Computed values

Cu5FeS4 (R3m) by r²SCAN → V/N 16 Å³/atom
Ru2Pt3 (R-3m) by r²SCAN → V/N 15 Å³/atom